With DFT (r2SCAN), we obtain for monoclinic Al4HfO8 in C2/m a conventional cell volume (Z = 2) of 278.5 Å³.
With DFT-LDA, we obtain for MgO in Fm-3m a conventional cell volume (Z = 4) of 72.10 Å³.
Calculations on tetragonal Au4Ga3Sb in I4/mmm with DFT (r2SCAN) yield a conventional cell volume of 324.5 Å³ and a number of atoms in the cell of 16.
With DFT (r2SCAN), we obtain for orthorhombic TaWAs2 in Amm2 a conventional cell volume (Z = 6) of 394.9 Å³ and a volume per atom of 16.46 Å³.
Calculations on monoclinic GdGaAl2O6 in Cm with DFT (PBEsol) yield a conventional cell volume (20 atoms) of 225.5 Å³.
Calculations on trigonal AgNi3Au3In3 in P3m1 with DFT (r2SCAN) yield a conventional cell volume of 175.8 Å³, a number of formula units Z of 1 and a volume per atom of 17.58 Å³.
With r2SCAN+U, we obtain for triclinic BiMg2MnO6 in P1 a conventional cell volume of 111.7 Å³ and a number of formula units Z of 1.
With rigid-ion Morse (force field), we obtain for SiO2 in C2/m a conventional cell volume (Z = 24) of 1401 Å³.
Calculations on rhombohedral Ga7N3Sb4 in R3 with DFT (r2SCAN) yield a conventional cell volume (hexagonal axes) of 821.9 Å³ and a number of atoms in the cell of 42.
With DFT (PBEsol), we obtain for MoS3 in Imma a conventional cell volume of 297.3 Å³, a number of formula units Z of 4 and a volume per atom of 18.58 Å³.
With PET-OMat-S (machine-learned potential), we obtain for trigonal EuCd2As2 in P-3m1 a conventional cell volume of 128.1 Å³ and a number of formula units Z of 1.
With DFT (r2SCAN), we obtain for LaAl3C3 in Pnma a conventional cell volume of 376.3 Å³, a number of atoms in the cell of 28 and a volume per atom of 13.44 Å³.
Calculations on trigonal ordered Ba0.5Ca0.5 in P-3m1 with HSE03+SOC yield a conventional cell volume (4 atoms) of 217.9 Å³.
Calculations on rhombohedral SbPTe3 in R3m with r2SCAN+rVV10 yield a conventional cell volume (hexagonal axes, Z = 3) of 439.6 Å³ and a volume per atom of 29.31 Å³.
Calculations on cubic BaRuIn3 in Pm-3m with DFT (r2SCAN) yield a conventional cell volume (Z = 1) of 139.4 Å³ and a volume per atom of 27.89 Å³.
With PET-OMat-S+D3(BJ) (machine-learned potential), we obtain for trigonal HfSn4S6Se4 in P3m1 a conventional cell volume (15 atoms) of 352.3 Å³.
Calculations on tetragonal MnSe in I-4m2 with DFT (PBE) yield a conventional cell volume (4 atoms) of 97.88 Å³.
Calculations on Ta3Ir4Al2Sb3 in P-43m with r2SCAN+rVV10 yield a conventional cell volume (12 atoms) of 228.6 Å³.
Calculations on monoclinic InSeO3F in P21/m with hybrid DFT (HSE06) yield a conventional cell volume (12 atoms) of 181.0 Å³ and a volume per atom of 15.08 Å³.
Calculations on Al8C4S3O in R3m with MACE-MPA-0 (machine-learned potential) yield a conventional cell volume (hexagonal axes, Z = 3) of 724.8 Å³ and a volume per atom of 15.10 Å³.
Calculations on orthorhombic LaAg3Si2 in Cmmm with SOGGA yield a conventional cell volume of 222.1 Å³ and a number of formula units Z of 2.
Calculations on orthorhombic ScTaO4 in P21212 with DFT (r2SCAN) yield a conventional cell volume (Z = 2) of 140.0 Å³.
With DFT-LDA, we obtain for rhombohedral NaLi2Au3C6 in R32 a conventional cell volume (hexagonal axes, 36 atoms) of 566.0 Å³.
Calculations on monoclinic Rb3PaGe2Te6 in C2/m with r2SCAN+rVV10 yield a conventional cell volume of 856.1 Å³ and a number of atoms in the cell of 24.
Calculations on perovskite ZnGeO3 in Pnma with DFT (r2SCAN) yield a conventional cell volume (20 atoms) of 186.2 Å³.
Calculations on ScPdSi in P-62m with DFT (PBEsol) yield a conventional cell volume of 143.9 Å³ and a number of atoms in the cell of 9.
Calculations on monoclinic LaCH in C2/m with DFT (r2SCAN) yield a conventional cell volume (12 atoms) of 196.1 Å³.
Calculations on monoclinic Co2V2O7 in P21/c with DFT (r2SCAN) yield a conventional cell volume of 504.2 Å³ and a number of atoms in the cell of 44.
Calculations on orthorhombic Sr2GaN in Pnma with DFT (r2SCAN) yield a conventional cell volume of 392.6 Å³ and a number of formula units Z of 4.
Calculations on monoclinic Zr4Ni4GeSi3 in Pm with DFT (PBEsol) yield a conventional cell volume of 177.2 Å³, a number of formula units Z of 1 and a volume per atom of 14.77 Å³.
Calculations on orthorhombic BaBiO2Cl in Cmcm with DFT (r2SCAN) yield a conventional cell volume of 441.8 Å³ and a number of atoms in the cell of 20.
With DFT (r2SCAN), we obtain for Cs2SiF6 in Fm-3m a conventional cell volume (Z = 4) of 701.3 Å³.